Simulation summary

Nb₃W₂Mo in Amm2
functional: PBEsol
calculated energy band gap: 0.00 eV

Mn₄Ni₁₅Sb in P4/mmm
functional: r²SCAN
Drude plasma energy ħΩ_p: 4.20 eV
Fermi-surface rms average of v_F: 4.04 ×10⁵ m/s
ρ·λ: 13.6 ×10⁻¹⁶ Ω m²
lowest Drude plasma frequency: 3.67 eV
ħω_p (max): 4.45 eV
resistivity–mean free path product along the best axis: 11.6 ×10⁻¹⁶ Ω m²

Tl3Ce3InS8 in R-3m
functional: r²SCAN+rVV10
total magnetic moment per atom: 0.04 μ_B/atom

KNbOCl₄ in C2
functional: r²SCAN+rVV10
DOS effective mass m*_DOS (holes): 13 m₀
hole effective density of states (Nv) at 300 K: 1.1e+21 cm^-3
ΔE(VB1–VB2): 0.00 eV

PdRhO₄ in P2₁/c
functional: r²SCAN
total magnetic moment per atom: 0.17 μ_B/atom

MgZn₂Se₃ in P3m1
functional: r²SCAN
a: 4.065 Å
unit cell dimension c: 9.998 Å
volumetric mass density: 4.549 g/cm3
mean NN distance: 2.469 Å
mean bond length at the Zn site for 4-fold coordination: 2.472 Å

Mo3WO6 in R3
functional: LDA
remark: doubtful: it includes the strain energy of another functional's geometry
enthalpy of formation: -2.13 eV atom⁻¹

hexagonal ZrNi₃(101̄0)/hexagonal Zr(101̄0) stack
functional: r²SCAN+rVV10
work of interfacial separation: 4.38 J/m^2
minimum distance across the interface d_min: 2.45 Å
CPD: 1.06 eV